First-principles data

[r2SCAN+rVV10] As2Ba2O8Pd in #12: total magnetic moment per formula unit = 0.00 μ_B
[r2SCAN] BaBeF3H in #62: total magnetic moment per formula unit = 0.00 μ_B